Within r2SCAN, a neutral La monovacancy in Ir2La3 [#148] (3a position, fractional coordinates 0, 0, 0, lanthanum-rich environment) is found to have a defect formation enthalpy ΔHf of 0.66 eV.

Within SCAN+rVV10, neutral Sn on the S site (site 3 of 3) in Pb4S3Se2Sn [#44] (30-atom cell, chemical potentials of the pure elements) (remark: doubtful: it includes the strain energy of another functional's geometry) is found to have a defect formation enthalpy ΔHf of 2.68 eV.